First-principles data

Q: What does DFT-r2SCAN give for (Na,B)Ox-inserted amorphous SiO2/HfO2 (inserted cations: 75% Na, 25% B) (remark: a learned potential made the glass)?
A: The thickness increment Δt is 1.65 angstrom and the per-cation energy referenced to the corresponding crystalline oxide is -1.02 eV.